When monoclinic Bi3Au2Pd4 (space group C2/m) is calculated with r2SCAN, the electrons per atom (filled shells, Pd 4d) is 9.4, the band centre from the Fermi level (filled shells, Pd 4d) is -2.94 eV, the electrons per atom (filled shells, Au 5d) is 9.7, the band centre from the Fermi level (filled shells, Au 5d) is -4.31 eV, the electrons per atom (filled shells, Bi 6s) is 1.8 and the band centre from the Fermi level (filled shells, Bi 6s) is -11.14 eV.

We ran r2SCAN on monoclinic lithium metaarsenate (space group C2/c) and found that its elastic constant (C46) is 6.9 GPa.

We ran r2SCAN on ScZrSb (space group I4/mmm) and found that its bulk modulus is 86 GPa.

When monoclinic Al5Zn2Hf4 (space group P2/m) is calculated with r2SCAN, the formation energy is -0.37 eV per atom.

We ran r²SCAN with HSE06 band edges on a native Br interstitial in orthorhombic barium hydroxybromide (space group Pnma) (in the growth that favours it most) and found that its formation energy with Fermi level at valence band top (charge +1) is 0.69 eV, its formation energy with Fermi level at valence band top (charge 0) is 2.72 eV and its formation energy with Fermi level at valence band top (charge -1) is 4.98 eV.

We ran PBEsol on tetragonal GaFe7 (space group I4/mmm) and found that its volume is 11.2 Å³ per atom.

When monolayer GeSe in contact with WSi2 (110) is calculated with r²SCAN+rVV10 with HSE06 band edges (remark: this method failed a lab check: a barrier's change between two contacts, against spectra), the electron barrier is 0.725 eV and the hole barrier is 1.145 eV.

We ran r2SCAN on rhombohedral ordered Sn0.5Ge0.2Si0.3 (space group R3m) and found that its formation energy is 0.19 eV per atom.

When Rb2CrBr4 (space group I4/mmm) is calculated with PBEsol, the lowest optical phonon at the zone centre (negative if imaginary) is 46.35 cm⁻¹.

When monoclinic C8H8CdN4S2 (space group C2/c) is calculated with r²SCAN+rVV10, the elastic constant (C11) is 22.9 GPa, the elastic constant (C12) is 9.8 GPa, the elastic constant (C13) is 22.7 GPa, the elastic constant (C22) is 32.2 GPa, the elastic constant (C23) is 14.9 GPa and the elastic constant (C33) is 44.7 GPa.

We ran r²SCAN+rVV10 shifted to the HSE06 gap on Na2HgCl4 (space group Cmmm) and found that its refractive index at 589 nm (along a) is 1.79, its refractive index at 589 nm (along b) is 1.81 and its refractive index at 589 nm (along c) is 1.82.

We ran r²SCAN+U on rhombohedral NpHgTl2Br6 (space group R3) and found that its electrons per atom (filled shells, Np 5f) is 3.8, its band centre from the valence band top (filled shells, Np 5f) is -1.43 eV, its electrons per atom (filled shells, Br 4p) is 5.3 and its band centre from the valence band top (filled shells, Br 4p) is -1.72 eV.